compound; case; functional; lowest total energy found for defects 5.45 Å apart minus that of the nearest pair in the -2 charge state [eV]
GaP; Zn_Ga-Mg_Ga; DFT-r2SCAN; -0.12